Calculated properties

crystal  space group  system  method  result
PdSrCl$_6$  R$\bar{3}$m  -  r²SCAN+rVV10  hole effective mass m$_h$* in the (001) plane 1.4 m_0; c-axis hole effective mass 3.6 m_0
cubic BaZrO3  Pm-3m  holes  r²SCAN + SOC  Seebeck coefficient S at T = 300 K and doping concentration 1e+18 cm⁻³ 742 μV/K; Seebeck coefficient S at T = 300 K and doping concentration 1e+19 cm⁻³ 544 μV/K; Seebeck coefficient S at T = 300 K and doping concentration 1e+20 cm⁻³ 347 μV/K; Seebeck coefficient S at T = 300 K and doping concentration 1e+21 cm⁻³ 161 μV/K
Ga$_6$MgCa$_2$  P$\bar{3}$m1  -  r2SCAN  EFG V$_{zz}$ (Ca) 0.52 ×10²¹ V/m²; calcium electric field gradient (EFG) asymmetry parameter 0.00; Ca NQCC (absolute value) 0.515 MHz; highest nuclear quadrupole resonance frequency of calcium 0.110 MHz; EFG V$_{zz}$ (Mg) -0.29 ×10²¹ V/m²; magnesium electric field gradient (EFG) asymmetry parameter 0.00
Y2NiSi  P21/m  -  r2SCAN  shear modulus 42.6 GPa; Young's modulus (Y) 109 GPa; Poisson's ratio ν 0.28; D$_{calc}$ 5.12 g/cm³; modulus of hydrostatic compression 80.6 GPa; universal anisotropy index (5G_V/G$_R$ + K$_V$/K$_R$ − 6) 0.41